Simulation summary

Compound & Symmetry & Method & Result \\
\hline
rhombohedral sodium hydrogen fluoride & #166 & PBEsol & cell volume V (hexagonal axes, Z = 3) 143.0 Å³ \\
ZrSiO4 & I41/amd & r2SCAN & cell volume 262.8 Å³; number of formula units Z 4 \\